Calculated properties

BEEF-vdW gives the tetragonal Fe8Ga (110) surface (I4/mmm) (d_slab = 17.9 Å) a work function φ of 4.86 eV. r²SCAN predicts that the hexagonal Sc2Co12P7 (11-20) surface (P-6) (top layer Co, then Sc2P, Co and P) has a work function φ of 3.66 eV. r²SCAN predicts that the tetragonal Nb2V (103) surface (I4/mmm) has a work function φ of 4.45 eV. r²SCAN gives the cubic Ti3Zn3N (110) surface (Fd-3m) (top layer Ti2Zn3N, then Zn) a work function φ of 3.91 eV. LDA predicts that a (101)-oriented film of Pd2AgCu3 (film thickness ~8 Å, {310}-oriented with respect to the parent cubic axes, Ni in place of the outermost Cu) has a work function φ of 4.77 eV. r²SCAN gives the monoclinic Sm2Cr2C3 (100) surface (C2/m) (top layer C, then Sm) a work function φ of 3.99 eV. r²SCAN predicts that the (211) surface of W3Re (Pm-3n) has a work function φ of 4.59 eV. r²SCAN gives the orthorhombic ScNbCo2Bi2 (001) surface (Pmn21) (top layer half a plane of Co, then Co and NbBi) a work function φ of 3.46 eV. r²SCAN gives the tetragonal HfNbC2 (100) surface (I41/amd) a work function φ of 3.38 eV. r²SCAN gives the cubic Y4Si3 (100) surface (I-43d) (top layer 2 Y, then 2 Si) a work function φ of 3.13 eV. r²SCAN predicts that the Heusler Ni2ZrGa (110) surface (Fm-3m) (nonmagnetic calculation) has a work function φ of 3.86 eV. r²SCAN predicts that the triclinic V7S8 (110) surface (P-1) (top layer 2 S, then V) has a work function φ of 5.10 eV.